First-principles data

| Compound | Space group | System | Theory | Remark | Result | measured |
|---|---|---|---|---|---|---|
| tetragonal Ru₅V₄Nb | #123 | - | r2SCAN meta-GGA | - | average volume per atom 13.9 A^3/atom | - |
| hexagonal Fe₃MnNb₂ | #194 | - | r2SCAN meta-GGA | - | stiffness matrix element C11 303 GPa; stiffness matrix element C12 107 GPa; stiffness matrix element C13 86.2 GPa; stiffness matrix element C33 310 GPa; stiffness matrix element C44 75.4 GPa | - |
| triclinic PtH₁₄C₁₀O₄ | #2 | - | r2SCAN+rVV10 | - | atomization energy per atom with SOC 4.69 eV/atom | - |
| wurtzite CdO | P63mc | +3% biaxial strain in the (10-10) plane | HISS | - | calculated direct band gap 1.818 eV; strain energy 9.594 meV atom⁻¹; mean biaxial stress (tension positive) 3.305 GPa | unstrained CdO (Fm-3m): smallest direct gap 2.2 eV |
| monoclinic SnNaF₅ | #15 | - | r2SCAN+SOC | - | valence-band spin splitting 0.00 meV; k-linear spin-splitting coefficient of the valence band 0.00 eV Å; conduction-band spin splitting 0.00 meV; spin-splitting parameter α of the conduction band 0.00 eV Å | - |
| rhombohedral BiInRb₂Br₆ | #146 | - | SCAN | - | m_e* 0.41 mₑ | - |
| rhombohedral GaMgTlO₄ | #160 | - | r2SCAN meta-GGA | - | formation energy -1.86 eV/atom | - |
| 44.9Ta₂O₅·24.6HfO₂·15.9GeO₂·14.5SiO₂ glass | - | - | r2SCAN+rVV10 | a learned potential made the glass; this method failed its lab check; its conductivities tend to be low | thermal conductivity (Allen-Feldman, 100 K) 0.336 W/mK; thermal conductivity (Allen-Feldman, 150 K) 0.444 W/mK; thermal conductivity (Allen-Feldman, 200 K) 0.523 W/mK; thermal conductivity (Allen-Feldman, 250 K) 0.582 W/mK; thermal conductivity (Allen-Feldman, 400 K) 0.687 W/mK; thermal conductivity (Allen-Feldman, 500 K) 0.724 W/mK | - |
| monoclinic SnSi₂O₆ | #15 | - | r2SCAN meta-GGA | - | stiffness matrix element C46 -6.4 GPa | - |
| monoclinic HfSc₅N₅ | #12 | - | r2SCAN meta-GGA | - | magnetization M 0.00 μB/atom | - |
| Ca2PbAlF9 | P-1 | at 300 K | r2SCAN+rVV10 | - | lattice thermal conductivity along the a axis within a single 100 nm grain 1.4 W/mK; intragrain lattice thermal conductivity along b for a grain size of 100 nm 1.5 W/mK; phonon thermal conductivity in the c direction inside one 100 nm grain 1.0 W/mK | - |
| cubic InAu₂Dy | #225 | (110) facet, thickness t = 4.9 Å | r2SCAN meta-GGA | - | magnetization M 1.17 μB/atom | - |
| LaCo3Si2 | Imma | - | r2SCAN meta-GGA | - | L* value 75; a* 2; CIELAB yellow-blue coordinate b* 5; C*_ab 5 | - |
| orthorhombic CaSrBa₂Sb₂O | #71 | - | r2SCAN+rVV10 | - | magnitude of e²qQ/h at the Sr site 66.4 MHz; highest ν_NQR(Sr) 11.1 MHz; V_zz(Ca) -3.75 ×10²¹ V/m²; asymmetry parameter of the electric field gradient at Ca 0.07; magnitude of e²qQ/h at the Ca site 3.70 MHz; highest ν_NQR(Ca) 0.793 MHz | - |
| orthorhombic In₂Ca₅Sb₆ | #55 | - | r2SCAN+rVV10 | - | average on-site IFC (Ca) 58 N/m; average on-site IFC (In) 105 N/m; average on-site IFC (Sb) 92 N/m | - |
| rhombohedral CuAuF₆ | #148 | - | LAK | doubtful: it includes the strain energy of another functional's geometry | formation energy -1.47 eV/atom | - |